r²SCAN+U predicts that monoclinic RbNiTc<sub>2</sub>O<sub>8</sub> (space group C2/m, #12) has a spin polarization P of the electric current of -100 %.

r²SCAN+U gives rhombohedral NaNi(CO<sub>3</sub>)<sub>2</sub> (space group R-3, #148) a spin polarization P of the electric current of 100 %.